Computed values

1. cubic Laves phase ZrCo2: r2SCAN+D4 conventional cell volume 332.9 Å³, number of formula units Z 8, volume per atom 13.87 Å³
2. SiO2 (Ia-3d): DFT-r2SCAN cell volume V 1040 Å³, number of atoms in the cell 72
3. K4Ag2SbBi (Amm2): DFT-HSE06 unit cell volume (16 atoms) 572.2 Å³, volume per atom 35.76 Å³
4. SrZn2N2 (I41/amd): DFT-r2SCAN unit cell volume (Z = 4) 325.0 Å³, volume per atom 16.25 Å³
5. AgIn (C2/m): DFT-PBEsol volume of the unit cell (4 atoms) 80.78 Å³
6. K2PtCl6-type rubidium hexachlorotitanate(IV): r2SCAN+rVV10 volume of the conventional unit cell 955.1 Å³, number of atoms in the cell 36
7. caesium copper trichloride (CsCuCl3) (C222_1): SevenNet-0 (machine-learned potential) conventional cell volume 1158 Å³, number of atoms in the cell 40
8. Sn7C (P-43m): DFT-PBE conventional cell volume 246.5 Å³, number of formula units Z 1
9. NaReN2 (P6_3/mmc): DFT-r2SCAN unit cell volume (Z = 4) 167.0 Å³
10. WMoS3Se (P3m1): PBE+D3(BJ) unit cell volume 107.5 Å³, number of atoms in the cell 6
11. RbCdMnCl5 (C2/c): r2SCAN+U+rVV10 volume of the conventional unit cell (32 atoms) 905.0 Å³
12. HfMg2 (Fd-3m): MACE-MPA-0 (machine-learned potential) conventional cell volume (Z = 8) 515.4 Å³
13. vanadium(V) fluoride (VF5) (P-4): r2SCAN+rVV10 volume of the conventional unit cell 2139 Å³, number of atoms in the cell 72
14. W2Ti2Si3Ge (Pm): DFT-PBEsol volume of the conventional unit cell (8 atoms) 118.6 Å³
15. PbAl2ZrO6 (I-42m): DFT-PBEsol cell volume (20 atoms) 206.8 Å³
16. Sc8P4SeS3 (Fmm2): DFT-PBEsol volume of the conventional unit cell 1148 Å³, number of formula units Z 4
17. rocksalt indium monophosphide: DFT-r2SCAN volume of the unit cell (8 atoms) 165.9 Å³
18. Hg2NF (R3m): DFT-PBE unit cell volume (hexagonal axes, 12 atoms) 243.9 Å³
19. Zn3Te2Se (Imm2): DFT-r2SCAN volume of the unit cell 318.2 Å³, number of formula units Z 2
20. Pt4GeSi3 (Pm): PET-OMat-S (machine-learned potential) unit cell volume 125.6 Å³, number of formula units Z 1, volume per atom 15.70 Å³
21. Mg5S4Se (R3m): MACE-MPA-0 (machine-learned potential) unit cell volume (hexagonal axes) 721.5 Å³, number of formula units Z 3
22. RbHgInBr4 (C2/m): r2SCAN+rVV10 unit cell volume (28 atoms) 1045 Å³
23. minrecordite CaZn(CO3)2: r2SCAN+rVV10 cell volume V (hexagonal axes) 317.1 Å³, number of atoms in the cell 30
24. Cu2InAlSe2S2 (P1): DFT-HSE06 volume of the unit cell 173.2 Å³, number of atoms in the cell 8